First-principles data

We ran r2SCAN meta-GGA on Na2SrAl4Si4O16 [Iba2] (remark: without LO-TO splitting) and found that its top zone-centre optical mode is 1123 1/cm.
We ran r2SCAN meta-GGA on MgBe2S3 [Cc] and found that its rms displacement of S along the a axis at 298 K is 0.083 Å, its RMS atomic displacement (S, b axis, 298 K) is 0.081 Å and its root-mean-square displacement of sulfur along the c axis at 298 K is 0.085 Å.
When a (1 0 1)-oriented surface of CsCo<sub>2</sub>S<sub>2</sub> [I4/mmm] (7.1 Å thick) is calculated with r2SCAN meta-GGA, the E<sub>surf</sub> is 0.47 J m⁻².
When NiPtTe4 [P2/m] is calculated with r²SCAN+rVV10, the exfoliation energy (E<sub>exf</sub>) is 32.4 meV/Å², the per-atom exfoliation energy is 146 meV/atom, the monolayer WF is 4.58 eV, the overall nucleus-to-nucleus thickness of the 2D sheet is 2.79 Å and the repeat distance per layer in the bulk is 5.28 Å.
We ran r2SCAN meta-GGA on TlNdP<sub>4</sub>O<sub>12</sub> [P2<sub>1</sub>/c] and found that its conduction-band density-of-states effective mass is 3.6 m_0, its conduction-band effective DOS at room temperature is 1.7e+20 cm⁻³, its gap to the next-higher conduction band is 0.00 eV, its hole eff. mass is 11 m_0, its m<sub>dh</sub>* is 11 m_0 and its effective density of states for holes at room temperature is 9.5e+20 cm⁻³.
When LiCuIn<sub>2</sub>Se<sub>4</sub> [I-4] is calculated with r²SCAN+rVV10, the number of electrons in occupied 3d states per Cu atom is 9.8, the mean energy of the filled copper 3d states measured from the valence band edge is -1.30 eV, the number of electrons in occupied 5s states per In atom is 1.0, the mean energy of the filled indium 5s states measured from the valence band edge is -6.37 eV, the number of electrons in occupied 5p states per In atom is 1.6 and the number of electrons in occupied 4p states per Se atom is 4.7.
We ran r²SCAN+rVV10 on Ba<sub>4</sub>SiI<sub>3</sub> [P2/c] and found that its N(E<sub>F</sub>) including spin-orbit coupling is 0.35 per eV per atom.
When bcc Fe [Im-3m] is calculated with r2SCAN meta-GGA, the CIELAB lightness L* is 77, the a* value is 0.00, the CIELAB yellow-blue coordinate b* is 3 and the metric chroma C*<sub>ab</sub> is 3.
When YTlGeI6 [P312] is calculated with SevenNet-l3i5 (machine-learned potential), the C<sub>44</sub> is 4.82 GPa, the Poisson's ratio from the Hill-averaged bulk and shear moduli is 0.326, the longitudinal sound velocity v<sub>l</sub> (polycrystalline) is 1.963 km/s, the polycrystalline transverse sound velocity is 0.997 km/s and the θ<sub>D</sub>^el is 93.08 K.
When Zr<sub>3</sub>Mn<sub>4</sub>Ge<sub>4</sub> [Immm] is calculated with r²SCAN, for the best-conducting or the mean polarisation (remark: above a zero of ε1 at 0.80 eV that is too damped to count), the energy of the lowest-lying plasmon mode for the most conducting or the mean polarization is 18.22 eV.
When Sc<sub>3</sub>GaO<sub>6</sub> [Cmc2<sub>1</sub>] is calculated with r2SCAN meta-GGA, the ε(0) is 16.9.
When Ba2Cu2USe5 [C2/m] is calculated with r²SCAN+rVV10 and PBEsol+U, the electronic dielectric constant is 8.54, the refractive index n is 2.92, the birefringence is 0.303, the normal-incidence reflectivity from ε<sub>∞</sub> is 0.240 and the electronic polarisability is 44.1 Å³ per formula unit.
We ran r2SCAN meta-GGA on Mo2FeNi6 [C2/m] and found that its plasma frequency ω<sub>p</sub> is 2.24 eV, its RMS Fermi velocity is 1.43 ×10⁵ m/s, its ρ·λ is 15.5 ×10⁻¹⁶ Ω m², its lowest Drude plasma frequency is 1.90 eV, its highest plasma frequency ω<sub>p</sub> in any direction is 2.55 eV and its resistivity–mean free path product along the best axis is 12.0 ×10⁻¹⁶ Ω m².
When MnSnS<sub>4</sub> [P2/m] is calculated with r²SCAN+rVV10, the elastic shear modulus is 23.4 GPa, the elastic modulus (E) is 58.1 GPa, the Poisson ratio (ν) is 0.24, the D<sub>calc</sub> is 4.04 g/cc, the bulk modulus is 26.7 GPa and the universal anisotropy index A^U is 6.2.
We ran r²SCAN+U on Ce3Pu2O9 [I-4m2] and found that its Pu atomic magnetic moment μ(Pu) is 4.02 μB.
When ZrRh<sub>2</sub>Ag [P4/mmm] is calculated with r2SCAN meta-GGA, the silver electric field gradient (V<sub>zz</sub>) is -5.11 ×10²¹ V/m² and the EFG asymmetry parameter η at the Ag site is 0.00.
When SnGeO4 [P2/c] is calculated with HSE06 hybrid DFT, the computed electronic band gap is 3.53 eV.
We ran r2SCAN meta-GGA on ScIr<sub>2</sub>In [P4/mmm] and found that its temperature coefficient of resistance (TCR) at room temperature is 0.35 % per K, its electrical resistivity at 77 K is 1.9 μΩ-cm, its ρ<sub>wire</sub> (8 nm, 300 K, best of three axes) is 20 μΩ-cm, its current-weighted electron mean free path at room temperature is 33 nm, its Drude lifetime τ<sub>D</sub> at room temperature is 43 fs and its electronic part of the thermal conductivity at room temperature derived from the electrical resistivity via the W–F law is 71 W/mK.
When CaLa<sub>2</sub>ScTe<sub>4</sub> [P2/m] is calculated with r²SCAN+rVV10, the Ca 3d PDOS at E<sub>F</sub> (states/eV/Ca atom) is 0.26, the La 5d PDOS at E<sub>F</sub> (states/eV/La atom) is 1.07, the La 4f PDOS at E<sub>F</sub> (states/eV/La atom) is 0.20, the Sc 3d PDOS at E<sub>F</sub> (states/eV/Sc atom) is 1.36, the Te 5s PDOS at E<sub>F</sub> (states/eV/Te atom) is 0.004 and the Te 5p PDOS at E<sub>F</sub> (states/eV/Te atom) is 0.071.
When holes in GaSe<sub>2</sub> [P-1] is calculated with HSE06 + spin-orbit coupling, the S at carrier concentration 1e+18 cm⁻³ and T = 600 K is 733 μV/K, the S at carrier concentration 1e+19 cm⁻³ and T = 600 K is 535 μV/K, the S at carrier concentration 1e+20 cm⁻³ and T = 600 K is 337 μV/K and the S at carrier concentration 1e+21 cm⁻³ and T = 600 K is 142 μV/K.
When FePt2Ni2 [C2/m] is calculated with HISS, the mean atomic volume is 13.4 Å3/atom.
We ran r2SCAN meta-GGA on ordered Rb<sub>0.5</sub>Na<sub>0.5</sub>F [P4/nmm] and found that its computed E<sub>g</sub> (direct) is 6.48 eV.
We ran r2SCAN meta-GGA on BeAs2 [P21/c] and found that its nearest-neighbour bond length d(Be–As) is 2.22 Å.
We ran r²SCAN, from the optical spectrum on Na4Li8Sn3Sb [I4/mmm] and found that its Drude plasma frequency is 3.20 eV.
When Sc<sub>2</sub>GeS [R-3m] is calculated with r2SCAN meta-GGA, the D<sub>calc</sub> is 4.133 g/cc, the average nearest-neighbor distance ⟨d<sub>NN</sub>⟩ is 2.692 Å, the lattice parameter along the a axis is 3.785 Å, the lattice parameter c is 18.90 Å and the mean distance d<sub>avg</sub> of the 6 nearest atoms from the Ge site is 2.691 Å.
When Cd2MgS2Te [Imm2] is calculated with DFT-LDA (remark: without LO-TO splitting), the top zone-centre optical mode is 357 1/cm.
When Y<sub>4</sub>HfCo<sub>5</sub> [P4/mmm] is calculated with r2SCAN meta-GGA, the N(E<sub>F</sub>) including spin-orbit coupling is 0.41 per eV per atom and the E<sub>coh</sub> with spin-orbit coupling is 4.70 eV per atom.
When YAgGe<sub>2</sub>S<sub>6</sub> [C2/c] is calculated with r²SCAN shifted to the HSE06 gap, the refractive index at 589 nm for light polarized at 49° to a is 2.64, the n<sub>b</sub>(589 nm) is 2.65 and the 589 nm refractive index for polarization 32° off the c-axis is 2.73.
When Cs<sub>2</sub>NaTbCl<sub>6</sub> [Fm-3m] is calculated with HSE06 hybrid DFT, the computed energy gap between occupied and unoccupied states is 6.352 eV and the largest local spin magnetic moment μ<sub>spin</sub> is 5.963 μB.
We ran HSE06 hybrid DFT on the hydrogen–magnesium complex (H<sub>i</sub>–Mg<sub>Zr</sub>) in monoclinic ZrO<sub>2</sub> [P2<sub>1</sub>/c] (remark: the host may rearrange around Mg_Zr–H_i(+1)) and found that its net magnetic moment of the defect with charge +1 is 0 μB.
We ran r²SCAN+rVV10 on I-42d AgGaTe2(101) on P21/m V2O5(001) and found that its work of separation is 0.31 J m⁻², its shortest nearest-neighbour distance across the interface is 1.94 Å and its interface dipole barrier is -1.97 eV.
We ran HSE06 hybrid DFT on N on O's site next to N on O's site in InGaZnO4 [P2/m] (an ordered alloy) (remark: N_O–N_O(+4) can rearrange into a lower defect; N_O–N_O(+4) may not be converged; N_O–N_O(+3) may not be converged) and found that its (4+/3+) defect level above the top of the valence band is 1.35 eV and its (4+/3+) defect level below the bottom of the conduction band is 1.63 eV.